First-principles data

- Mn₂F₅ (C2, no. 5): r²SCAN+U density 3.90 g/cm³, energy above competing phases 20 meV/atom; vs experimental value: Mn2F5 (phase not stated): density = 3.93 g/cm³ (powder, X-ray density from the cell, X-ray diffraction)